DFT results

D024 HfPt3 by Ziman's formula (on r2SCAN's electron-phonon coupling, with PBEsol's spin-orbit correction) -> rise of the phonon-limited resistivity with temperature at 300 K in r2SCAN, with any correction for spin-orbit coupling 0.351 % per K